DFT results

vdW-DF-cx gives CsIrS2 (P6_3/mmc) a cell volume of 173.9 Å³ and a number of atoms in the cell of 8.
DFT-LDA predicts that half-Heusler LuNiSb (F-43m) has a cell volume of 227.6 Å³ and a number of atoms in the cell of 12.
optB86b-vdW predicts that LaRuSi (P4/nmm) has a volume of the unit cell of 126.3 Å³ and a number of atoms in the cell of 6.
DFT (PBEsol) predicts that RbLuGeTeO7 (Ima2) has a cell volume of 546.9 Å³ and a number of formula units Z of 4.
r2SCAN meta-GGA gives Sr2Ni4SnSb3 (P-4m2) a cell volume V (10 atoms) of 205.4 Å³ and a volume per atom of 20.54 Å³.
r2SCAN meta-GGA gives CdBe3S2Te2 (Cmm2) a volume of the conventional unit cell (Z = 2) of 336.8 Å³.
PBE+U predicts that In2CrMnO6 (P2_1/c) has a volume of the conventional unit cell of 227.4 Å³ and a number of atoms in the cell of 20.
DFT-LDA predicts that Ge4SSeTe2 (C2/m) has a cell volume of 355.7 Å³, a number of formula units Z of 2 and a volume per atom of 22.23 Å³.
SevenNet-0+D3(BJ) (machine-learned potential) predicts that scheelite-type hafnium germanate has a unit-cell volume (24 atoms) of 248.9 Å³ and a volume per atom of 10.37 Å³.
r²SCAN+rVV10 predicts that Co3CuAl4 (P3m1) has a volume of the conventional unit cell of 103.2 Å³, a number of atoms in the cell of 8 and a volume per atom of 12.90 Å³.
DFT (PBEsol) gives Fe5Co2Ni5 (C2/m) a cell volume V (24 atoms) of 257.7 Å³ and a volume per atom of 10.74 Å³.
HSE06 hybrid DFT predicts that Ca2BiF7 (I4/mmm) has a cell volume V of 255.2 Å³ and a number of atoms in the cell of 20.
DFT (PBE) predicts that PbAl4 (R-3m) has a volume of the conventional unit cell (hexagonal axes, 15 atoms) of 309.1 Å³ and a volume per atom of 20.61 Å³.
HISS+SOC predicts that Hf2Zr2Co4ZnCd (C2) has a volume of the conventional unit cell of 319.4 Å³ and a number of formula units Z of 2.
r2SCAN meta-GGA predicts that CaAlSi (P6_3/mmc) has a unit-cell volume (Z = 4) of 265.0 Å³.
DFT (PBE) gives Co2B2O5 (P-1) a unit cell volume (Z = 2) of 178.6 Å³ and a volume per atom of 9.920 Å³.